DFT results

## Ca₃In₂NpN₆ (C2/m)
r2SCAN results
unit cell volume: 328.3 Å³
number of formula units Z: 2

## Ta₁₀W (C2/m)
r2SCAN results
unit-cell volume: 392.1 Å³
number of atoms in the cell: 22

## CsAlS₂ (R3̄m)
r2SCAN results
cell volume V (hexagonal axes): 278.2 Å³
number of formula units Z: 3

## SrSiN₂ (P4/nmm)
optB88-vdW results
conventional cell volume (8 atoms): 103.6 Å³
volume per atom: 12.95 Å³